Calculated properties

[r²SCAN with HSE06 band edges] palmierite-type Ba3O8V2, vacant oxygen site (Va_O), site 6c at 0 0 0.33 (remark: further charges may be stable): transition level ε(+2/+1) measured from the VBM = 3.31 eV, transition level ε(+2/+1) measured down from the CBM = 2.08 eV, transition level ε(+1/0) measured from the VBM = 3.75 eV, transition level ε(+1/0) measured down from the CBM = 1.64 eV
[r²SCAN+rVV10 with HSE06 band edges] PtS2 [R-3m], vacant platinum site (Va_Pt): ZPL position for electron capture by a center of charge +1 = 1.55 eV, Franck–Condon relaxation energy on electron trapping by the +1 charge state = 0.17 eV, vertical emission energy for radiative electron capture by the +1 state = 1.39 eV, PL band width W(300 K) for electron capture by the +1 state = 0.22 eV
[HSE06 hybrid DFT] wurtzite GaN [P63mc], Si on Ga's site next to Si on Ga's site: net magnetic moment of the defect with charge +2 = 0 μ_B
[r2SCAN meta-GGA] ThMn12-type Fe12La: formation energy per atom = 0.08 eV atom⁻¹
[r2SCAN meta-GGA] Ga2Ge3Sr2 [Cmcm]: interband ε_2 at 3 eV = 16, interband ε_2 at 5 eV = 5.8
[r2SCAN meta-GGA] Ca3MoN8Ta3 [R-3m]: cell volume per atom = 12.5 Å³/atom
[r²SCANh] NaZnAsO4 [P63]: formation energy per atom = -1.72 eV atom⁻¹
[r2SCAN meta-GGA] LaBiCu2O2S2 [P4mm]: electron occupation of the 6p subshell per bismuth atom = 1.4, DOS-weighted average of E − E_VBM over occupied Bi 6p states = -5.09 eV, electron occupation of the 3d subshell per copper atom = 9.8, DOS-weighted average of E − E_VBM over occupied Cu 3d states = -1.98 eV, electron occupation of the 2p subshell per oxygen atom = 4.8, DOS-weighted average of E − E_VBM over occupied O 2p states = -4.00 eV
[r²SCAN with HSE06 band edges] CuGePS [R3m], Al on Ge's site, in the growth that favours it most: formation energy with the Fermi level at midgap = 0.71 eV
[r2SCAN meta-GGA] WO3 [P63/mcm]: calculated lowest direct bandgap = 1.53 eV, calculated band gap including spin-orbit coupling = 1.48 eV [expt.: WO3 (P21/c): smallest direct gap 3.5 eV (direct optical gap, photoelectrochemical); WO3 (phase not stated): band gap 2.8 eV (orthorhombic)]
[r²SCAN+rVV10] amorphous Sn12.7Zn11.5Ga9.9In5.6O60.2 (remark: a learned potential made the glass): density ρ = 6.012 g/cm^3, Young's modulus (Y) = 101.241 GPa, ⟨CN_cation⟩ = 4.946, mean bond length = 2.016 Å, formation energy per atom = -1.765 eV atom⁻¹
[optB88-vdW] BaIrO3 [P63mc], (11-20) surface, 11.4 Å film (remark: doubtful): work function Φ = 3.95 eV
[HSE06 hybrid DFT] CuKS2SeTi [P2_1/m]: calculated lowest direct bandgap = 0.61 eV, calculated band gap including spin-orbit coupling = 0.52 eV, calculated smallest direct gap including spin–orbit coupling (SOC) = 0.60 eV
[r²SCAN and r²SCAN+rVV10] AgCu3In4Te8 [P1]: maximum polar LO phonon wavenumber = 181 cm-1
[r²SCAN+U] KUPuBr6 [P-31c]: cell volume per atom = 39.7 Å³/atom
[DFT-LDA] CoIrSiTi [F-43m], (110) surface plane, 6.3 Å film (remark: not the ground state): work function Φ = 4.70 eV
[r2SCAN meta-GGA] AlLa3MnS7 [P6_3]: mean-field critical temperature = 398 K, Curie–Weiss θ = -401 K, slowest spin-wave velocity v_sw = 1.3 km/s
[r2SCAN meta-GGA] AgCoZn2 [P4/mmm]: interband ε_2 at 3 eV = 9.0, interband ε_2 at 5 eV = 8.0
[r2SCAN meta-GGA] ordered AgTe0.5S1.5 [Cc]: formation energy per atom = -0.09 eV atom⁻¹
[r²SCAN+rVV10] amorphous Al21.3Si11.2Li4.4Sr3.2O59.8 (remark: a learned potential made the glass): harmonic lattice specific heat C_V at 500 K = 0.953 J/(g K), harmonic lattice specific heat C_V at 600 K = 1.01 J/(g K)
[r²SCAN with spin–orbit coupling] Co2ScZr [P4/mmm]: anisotropy constant K = 0.089 MJ/m³, μ₀H_K = 1.0 T, magnetic hardness parameter κ = 1.55, theoretical (BH)_max = 9 kJ/m³, spin magnetization = 0.22 T
[r2SCAN meta-GGA] amorphous Si–B–Al–O–N (15.7 at.% Si, 15.3 at.% B, 8.2 at.% Al, 49.3 at.% O and 11.6 at.% N) (remark: a learned potential made the glass): dielectric constant κ (static) = 4.947
[HSE06 hybrid DFT] C10H12Cl2CuO6 [C2/c]: calculated energy band gap = 2.08 eV
[r²SCAN with spin–orbit coupling] Co14IrRh [P4/mmm]: spin magnetization = 1.83 T
[r2SCAN meta-GGA] berthierite (FeS4Sb2), (103) surface plane, terminated by S over Fe2SbS: E − E_VBM of occupied surface states = 0.22 eV, E_CBM − E_SS (lowest unoccupied surface state) = 0.25 eV, mean tensile surface stress (τ_11 + τ_22)/2 = 0.1 N/m
[r2SCAN meta-GGA] SrMgZnSn2 [I-4m2]: free-carrier plasma energy without interband screening = 2.76 eV, minimum Drude plasma frequency over polarization directions = 2.69 eV, lowest bulk plasmon energy = 11.99 eV, solar absorptance of an opaque sample = 49 %, VLT (10 nm film) = 16 %, bandwidth of hyperbolic dispersion = 0.00 eV
[GFN1-xTB (tight binding)] Al3Ga2NPAs3 [Cm]: modulus of rigidity (Hill average) = 32.94 GPa, Hill Young's modulus E_H = 84.81 GPa, Γ-point frequency of the computational cell's topmost phonon branch = 484.4 cm-1, ΔH_mix relative to Ga5NPAs3 (Cm) and Al5NPAs3 (Cm) = -15.84 meV/atom, ν (Hill average) = 0.287, empirical-model Hv = 4.974 GPa
[r2SCAN meta-GGA] GeSiTi [Cmcm], (001) surface plane, terminated by a half-occupied layer of GeSiTi over GeSiTi: work function Φ = 4.57 eV
[DD-RSH-CAM] delafossite AlCuO2 [R-3m], -1% biaxial strain in the (11-20) plane: calculated smallest direct gap = 5.129 eV
[MS-B86bl] BiInSb2S6 [Imm2]: mean density of states in a window of roughly ±0.2 eV centred on E_F = 0.371 states/eV per atom
[r2SCAN meta-GGA] EuGe2O7Y [C2]: electron effective mass m* = 16.00 m0
[DFT-LDA] B5GaP6 [P3m1], +3% biaxial strain in the (10-10) plane: mean density of states in a window of roughly ±0.4 eV centred on E_F = 0.086 states/eV per atom